* tetragonal ZrTiGa2 in P4/mmm, No. 123: DFT (r2SCAN) mass density 6.77 g/cm³, cohesive energy Ec 4.53 eV/atom, electronic DOS g(EF) 0.641 per eV per atom
* monoclinic Ir2GeSi in P2_1/m, No. 11: DFT (r2SCAN) mass density 13.50 g/cm³, E_hull (compound itself excluded from the hull) 15 meV/atom, cohesive energy Ec 6.23 eV/atom, electronic DOS g(EF) 0.51 per eV per atom
* MgFeMo2O8 in C2/m: r2SCAN+U mass density 4.14 g/cm³, E_hull (compound itself excluded from the hull) 12 meV/atom
* orthorhombic cobalt monoboride in Cmcm, No. 63, spin-restricted: DFT (PBE) mass density 7.42 g/cm³, cohesive energy Ec 6.01 eV/atom, electronic DOS g(EF) 0.35 per eV per atom [lab value: CoB (Pnma): density = 7.32 g/cm³ (theoretical density)]
* Fe8Co3Pd5 in Pm-3m: DFT (r2SCAN) mass density 9.13 g/cm³, cohesive energy Ec 4.51 eV/atom, electronic DOS g(EF) 1.136 per eV per atom
* Mo2CAl in P-6m2: DFT (PBEsol) mass density 7.444 g/cm³, nearest-neighbor distance averaged over all atoms 2.307 Å, unit-cell parameter a 2.890 Å, cell length c 7.121 Å, mean Al-site bond distance (CN = 6) 2.756 Å
* trigonal Ta2CCl2 in P-3m1, No. 164: r2SCAN+rVV10 mass density 8.76 g/cm³, cohesive energy Ec 6.54 eV/atom, electronic DOS g(EF) 0.30 per eV per atom
* cubic NiGeS in P2_13, No. 198: DFT (r2SCAN) mass density 6.11 g/cm³, E_hull (compound itself excluded from the hull) 11 meV/atom, cohesive energy Ec 4.22 eV/atom
* tetragonal KIrGe4 in I4/mcm, No. 140: DFT (r2SCAN) mass density 6.16 g/cm³, E_hull (compound itself excluded from the hull) 57 meV/atom, cohesive energy Ec 4.09 eV/atom, electronic DOS g(EF) 0.10 per eV per atom
* cubic nickel diarsenide in Fm-3m, No. 225: DFT (PBEsol) mass density 7.18 g/cm³, electronic DOS g(EF) 0.30 per eV per atom [lab value: NiAs2 (phase not stated): density = 7.1 g/cm³]
* monoclinic dilithium peroxide in P2_1/c, No. 14: DFT (r2SCAN) mass density 1.92 g/cm³, cohesive energy Ec 3.65 eV/atom [lab value: Li2O2 (hexagonal, P63/mmc): density = 2.31 g/cm³ (298 K)]